Computed values

Q: What does hybrid DFT (HSE06) give for orthorhombic VMg₂CaO₄ (Cmmm) (remark: not the ground state)?
A: The ρ is 3.966 g/cc, the mean nearest-neighbor separation is 2.171 angstrom, the lattice parameter along the a axis is 6.173 angstrom, the unit cell dimension b is 8.806 angstrom, the c is 3.137 angstrom and the average bond length from Mg to its 6 closest atoms is 2.202 angstrom.

Q: What does DFT (r2SCAN) give for hexagonal AgCe₃SiS₇ (P6₃)?
A: The ρ is 4.79 g/cc.

Task: estimate the r2SCAN+rVV10 result for amorphous SnO₂–In₂O₃–ZnO (79.6 mol% SnO₂, 10.5 mol% In₂O₃, 9.9 mol% ZnO) (remark: a learned potential made the glass).
Answer: mass density 6.572 g/cc, Young's modulus 129.695 GPa, mean cation coordination number 5.703, average bond length 2.077 angstrom and ΔE_f -1.751 eV atom⁻¹

Q: What does r2SCAN+rVV10 give for amorphous (Nb₂O₅)₀.₂₆₅(TiO₂)₀.₅₂₉(Ta₂O₅)₀.₂₀₆ (remark: a learned potential made the glass)?
A: The mass density is 5.131 g/cc, the Young's modulus is 81.606 GPa, the mean cation coordination number is 5.560, the average bond length is 1.944 angstrom and the ΔE_f is -3.030 eV atom⁻¹.

Q: What does DFT (r2SCAN) give for orthorhombic Ru₅Si₃ (Pbam)?
A: The ρ is 9.52 g/cc, the formation energy with respect to competing phases is 38 meV/atom, the cohesion energy is 6.14 eV atom⁻¹ and the density of states at the Fermi level is 0.66 per eV per atom.

Q: What does r2SCAN+rVV10 give for amorphous In₂O₃–SnO₂ (43.9 mol% In₂O₃, 56.1 mol% SnO₂) (remark: a learned potential made the glass)?
A: The mass density is 6.852 g/cc, the Young's modulus is 121.102 GPa, the mean cation coordination number is 5.796, the average bond length is 2.125 angstrom and the ΔE_f is -1.792 eV atom⁻¹.

Q: What does DFT (r2SCAN) give for hexagonal ReVSi₄ (P6₄22)?
A: The ρ is 7.67 g/cc, the formation energy with respect to competing phases is 32 meV/atom and the cohesion energy is 5.55 eV atom⁻¹.

Q: What does r2SCAN+rVV10 give for rhombohedral La₃Li₂Se₄ (R3̄m)?
A: The ρ is 5.55 g/cc, the formation energy with respect to competing phases is 34 meV/atom, the cohesion energy is 4.92 eV atom⁻¹ and the density of states at the Fermi level is 0.50 per eV per atom.

Q: What does DFT (PBEsol) give for Cd6SeTe5 (P-4m2)?
A: The ρ is 5.817 g/cc, the mean nearest-neighbor separation is 2.771 angstrom, the lattice parameter along the a axis is 4.553 angstrom, the c is 19.16 angstrom and the mean bond length between the Cd site and its 4 nearest neighbours is 2.782 angstrom.

Task: estimate the r2SCAN+rVV10 result for tetragonal SnMg₂GeP₄ (I4̄).
Answer: ρ 3.24 g/cc, formation energy with respect to competing phases 10 meV/atom and cohesion energy 3.56 eV atom⁻¹

Task: estimate the r2SCAN+rVV10 result for tetragonal Ga₇Ir₂Sc (I4/mmm).
Answer: ρ 9.05 g/cc, formation energy with respect to competing phases 60 meV/atom, cohesion energy 4.56 eV atom⁻¹ and density of states at the Fermi level 0.43 per eV per atom

Q: What does r2SCAN+rVV10 give for Y2Zr4C5F2 (R-3m)?
A: The ρ is 6.02 g/cc, the formation energy with respect to competing phases is 56 meV/atom, the cohesion energy is 7.25 eV atom⁻¹ and the density of states at the Fermi level is 0.11 per eV per atom.